First-principles data

1. tetragonal PtPd2Sb (P4/mmm): r2SCAN meta-GGA reflectivity for light of wavelength 450 nm 59 %, reflectivity for light of wavelength 550 nm 63 %, reflectivity for light of wavelength 633 nm 63 %, reflectivity for light of wavelength 650 nm 63 %